* ordered Cs<sub>2</sub>KSb<sub>0.5</sub>P<sub>0.5</sub> (P-6m2, hexagonal): SCAN conventional cell volume 370.5 Å³, number of atoms in the cell 8
* Pd3Sn (R-3m): SCAN+rVV10 unit cell volume (hexagonal axes) 189.5 Å³, number of formula units Z 3
* AcPdP (Immm, orthorhombic): r2SCAN unit cell volume 276.4 Å³, number of formula units Z 4
* AsAlNP (P222<sub>1</sub>, orthorhombic): r2SCAN volume of the conventional unit cell (Z = 2) 132.0 Å³, volume per atom 16.50 Å³
* TiVMoSi<sub>6</sub> (P2, monoclinic): PET-MAD-S 1.6 (machine-learned potential) unit-cell volume 117.9 Å³, number of atoms in the cell 9
* BaTiO<sub>3</sub> (Amm2, orthorhombic): PET-OMAD-S (machine-learned potential) unit cell volume 127.8 Å³, number of atoms in the cell 10
* In<sub>3</sub>SnPSe<sub>3</sub> (P3m1, trigonal): rev-vdW-DF2 volume of the conventional unit cell (Z = 1) 234.8 Å³, volume per atom 29.35 Å³
* Cu2TaO3 (P1): r2SCAN volume of the conventional unit cell (72 atoms) 941.8 Å³, volume per atom 13.08 Å³
* CoPdGe2Si2 (R-3m): MACE-MPA-0 (machine-learned potential) volume of the unit cell (hexagonal axes, 18 atoms) 282.2 Å³
* Mn2TcF6 (P-31m): r2SCAN+U unit-cell volume 127.3 Å³, number of atoms in the cell 9
* ordered ZnS<sub>0.5</sub>Se<sub>0.5</sub> (P3m1, trigonal): PBEsol volume of the conventional unit cell 248.7 Å³, number of atoms in the cell 12
* TaMoNiAl (F-43m, cubic): EAM (force field) unit cell volume (16 atoms) 250.9 Å³
* Li3MgIr4Zn4 (Cm): r2SCAN unit cell volume 326.1 Å³, number of formula units Z 2
* MoGeSi (C2/c, monoclinic): PET-OMat-S (machine-learned potential) cell volume V (12 atoms) 174.6 Å³
* KScSnF<sub>6</sub> (P3, trigonal): r2SCAN unit cell volume 143.7 Å³, number of formula units Z 1
* Ru<sub>7</sub>Rh<sub>3</sub> (P3m1, trigonal): PET-OMat-S (machine-learned potential) cell volume V (Z = 1) 138.6 Å³